Simulation summary

At the PET-MAD-S 1.6 (machine-learned potential) level, zincblende GaN in F-43m, No. 216 shows a unit cell volume (8 atoms) of 90.99 Å³.